Computed values

orthorhombic Sr2GeN2 in #64, n-type conduction by HSE06+SOC -> Seebeck coefficient at 300 K and a carrier concentration of 1e+18 cm⁻³ -14 uV/K, Seebeck coefficient at 300 K and a carrier concentration of 1e+19 cm⁻³ -41 uV/K, Seebeck coefficient at 300 K and a carrier concentration of 1e+20 cm⁻³ -91 uV/K, Seebeck coefficient at 300 K and a carrier concentration of 1e+21 cm⁻³ -21 uV/K
monoclinic SrSn2Se5 in #15 by DFT (r2SCAN) -> average volume per atom 29 Å3/atom
monoclinic Na2LiCe3S6 in #12 by AM05 (remark: doubtful: it includes the strain energy of another functional's geometry) -> ΔH_mix relative to NaCeS2 (R-3m) and LiCeS2 (R-3m) 8.570 meV per atom
HfZr2Ru3 in P4/mmm, -4.5% uniaxial strain along [001], other dimensions held by DFT-LDA -> electronic DOS in a window of about ±0.2 eV centered on the Fermi energy 0.328 states/eV per atom
SrTmIO6 in P-31c by DFT (r2SCAN) -> shortest I–O distance 1.88 angstrom, shortest Tm–O distance 2.22 angstrom, shortest Sr–O distance 2.55 angstrom
trigonal YSbO2S in #156 by MACE-MPA-0+D3(BJ) (machine-learned potential) -> wavenumber of the lowest-lying optical phonon at the Brillouin zone centre (negative if imaginary) 89.57 cm^-1
orthorhombic PbHfS3 in #62, positive charge carriers (holes) by HSE06+SOC -> maximum PF/τ at 300 K 6.0 ×10¹⁰ W/(m K² s), maximum PF/τ at 600 K 15 ×10¹⁰ W/(m K² s), maximum PF/τ at 900 K 22 ×10¹⁰ W/(m K² s)
Zr3Mn8Al in Cm by DFT (r2SCAN) -> formation energy -0.1 eV atom⁻¹